Calculated properties

[r²SCAN] monoclinic Sc5HfN4 (#12) (remark: metallic, and in good metals electrons carry most of the heat): electronic thermal conductivity by Wiedemann Franz at 300 K = 21 W/(m K), bulk over shear modulus = 1.40, longitudinal sound speed = 7.38 km/s, transverse sound speed = 4.47 km/s, mean sound speed = 4.94 km/s, Debye temperature = 610 K, minimum lattice thermal conductivity = 1.6 W/(m K)
[r²SCAN] cubic V3Ru (#225) (remark: metallic, and in good metals electrons carry most of the heat): electronic thermal conductivity by Wiedemann Franz at 300 K = 90 W/(m K), bulk over shear modulus = 2.63, longitudinal sound speed = 6.73 km/s, transverse sound speed = 3.38 km/s, mean sound speed = 3.79 km/s, Debye temperature = 479 K, minimum lattice thermal conductivity = 1.3 W/(m K)
[r²SCAN] Hf3GeC2 (P63/mmc) (remark: metallic, and in good metals electrons carry most of the heat): electronic thermal conductivity by Wiedemann Franz at 300 K = 40 W/(m K), bulk over shear modulus = 1.42, longitudinal sound speed = 5.50 km/s, transverse sound speed = 3.31 km/s, mean sound speed = 3.66 km/s, Debye temperature = 444 K, minimum lattice thermal conductivity = 1.1 W/(m K)
[r²SCAN] orthorhombic SrMg2Pt (#63) (remark: metallic, and in good metals electrons carry most of the heat): electronic thermal conductivity by Wiedemann Franz at 300 K = 38 W/(m K), bulk over shear modulus = 1.95, longitudinal sound speed = 3.65 km/s, transverse sound speed = 2.01 km/s, mean sound speed = 2.24 km/s, Debye temperature = 229 K, minimum lattice thermal conductivity = 0.50 W/(m K)
[r²SCAN] Hf5Si3 (P63/mcm), at 300 K (remark: metallic, and in good metals electrons carry most of the heat; the lattice part leaves out scattering by electrons, so may be too high): electronic thermal conductivity by Wiedemann Franz at 300 K = 20 W/(m K), lattice thermal conductivity (a) = 13 W/(m K), lattice thermal conductivity (b) = 13 W/(m K), lattice thermal conductivity (c) = 28 W/(m K)
[r²SCAN] orthorhombic NdPd2Si (#62) (remark: metallic, and in good metals electrons carry most of the heat): electronic thermal conductivity by Wiedemann Franz at 300 K = 7.6 W/(m K), bulk over shear modulus = 2.97, longitudinal sound speed = 4.57 km/s, transverse sound speed = 2.20 km/s, mean sound speed = 2.48 km/s, Debye temperature = 279 K, minimum lattice thermal conductivity = 0.71 W/(m K)
[r²SCAN] tetragonal La2MgZn (#123) (remark: metallic, and in good metals electrons carry most of the heat): electronic thermal conductivity by Wiedemann Franz at 300 K (PBEsol) = 15 W/(m K), bulk over shear modulus = 1.78, longitudinal sound speed = 3.63 km/s, transverse sound speed = 2.06 km/s, mean sound speed = 2.29 km/s, Debye temperature = 222 K, minimum lattice thermal conductivity = 0.46 W/(m K)
[r²SCAN+rVV10] rhombohedral Bi3Se4 (#166), at 300 K (remark: metallic, and in good metals electrons carry most of the heat; the lattice part leaves out scattering by electrons, so may be too high): electronic thermal conductivity by Wiedemann Franz at 300 K (PBEsol + spin-orbit coupling) = 8.2 W/(m K), lattice thermal conductivity (a) = 1.3 W/(m K), lattice thermal conductivity (b) = 1.3 W/(m K), lattice thermal conductivity (c) = 0.77 W/(m K)